Calculated properties

crystal  space group  method  λ
LiPd3H4  Pbam, No. 55  linear response in r2SCAN  0.42
Cs6KPt  C2/c, No. 15  linear response in r2SCAN  0.15